First-principles data

According to PBEsol+DMFT, Co1 In5 Pd4 (space group P4/mmm, No. 123) has an electronic heat capacity coefficient of 18.64 mJ/(mol K²).